Simulation summary

r2SCAN run on K2NaLaF6 (space group I4/m), +1.5% biaxial strain in the (001) plane, other dimensions held finished: mean electron mass = 0.57 m_e
r2SCAN+rVV10 run on Ca2PdGa (space group R3m) finished: mean Bader charge (Ca) = 1.14 e, mean Bader charge (Pd) = -1.63 e, mean Bader charge (Ga) = -0.66 e
r2SCAN+rVV10 run on MoO2(HPO4)·H2O (space group P21/m) (remark: has imaginary modes; without LO-TO splitting) finished: top optical phonon = 3734 cm-1
r2SCAN run on Zr3Hf3Ge2Si (space group P-62m) finished: volume = 19.7 Å³/atom
PET-OMat-S (machine-learned potential) run on Li2O (space group Fm-3m), +4.5% uniaxial strain along [111] finished: energy relative to the unstrained cell = 6.601 meV/atom, uniaxial stress, positive in tension = 5.306 GPa
r2SCAN+rVV10 run on yttrium orthoaluminate (110) [Pnma] with a Pt3Te4 (0001) [R-3m] overlayer finished: shortest distance across = 2.94 Å, interface dipole = 0.07 eV
r2SCAN run on LaNi2Zn10 (space group Fmmm) finished: bulk modulus = 97 GPa
r2SCAN+rVV10 run on GeClF3 (space group P2_1) finished: distance to the next valence band = 0.00 eV
HSE06 + spin-orbit coupling run on NbSeCl3 (space group P2/c), electron transport finished: Seebeck coefficient at 300 K (doping 1e+18 per cm³) = -585 μV/K, Seebeck coefficient at 300 K (doping 1e+19 per cm³) = -388 μV/K, Seebeck coefficient at 300 K (doping 1e+20 per cm³) = -204 μV/K, Seebeck coefficient at 300 K (doping 1e+21 per cm³) = -62 μV/K
r2SCAN+rVV10 shifted to the HSE06 gap run on K3Pm2DySe6 (space group C2/m) finished: refractive index at long wavelengths = 2.29, electronic permittivity = 5.25, refractive index at 589 nm = 2.44, birefringence at long wavelengths = 0.135, birefringence at 589 nm = 0.188, Abbe number = 10
HSE06 run on Zr2Ta3Ge4 (space group P2_1/c), (010) surface, 10.4 Å thick film finished: density of states within about 0.2 eV of the Fermi level = 0.318 states/eV per atom
r2SCAN+rVV10 run on MnTh2Se5 (space group C2/c) finished: electrons per atom (filled shells, Mn 3d) = 5.3, band centre from the valence band top (filled shells, Mn 3d) = -3.03 eV, electrons per atom (filled shells, Th 6d) = 2.3, electrons per atom (filled shells, Th 5f) = 0.6, band centre from the valence band top (filled shells, Th 5f) = -2.03 eV, electrons per atom (filled shells, Se 4p) = 4.6